formula	symmetry	system	measured	theory	workfunction [eV]
La5AlTe4	I4/m	(110) slab	-	DFT-r2SCAN	2.85
epsilon-Cu3Sn	Cmcm	(130) surface, ending in half a plane of Cu2Sn2 over Cu3Sn, 4 Cu and Cu2Sn2	-	DFT-r2SCAN	4.52
Re2FeB	P6_3/mmc	(10-13) slab	-	DFT-r2SCAN	4.90
WIrPt2	I-4m2	(112) slab	-	DFT-r2SCAN	5.32
TiV3N4	Pm-3m	(100) slab, terminated by TiVN2 over V2N2	-	DFT-r2SCAN	3.07
Hf2Se (dihafnium selenide)	P6_3/mmc	(10-10) slab	-	r2SCAN+rVV10	4.14
NbRhPt4	Cmmm	(010) slab, terminated by 2 Pt over NbRh	-	DFT-r2SCAN	4.90
rhombohedral bismuth	-	(01-12) slab	Bi (R-3m): work function = 4.25 eV (photoelectric)	r2SCAN+rVV10	4.10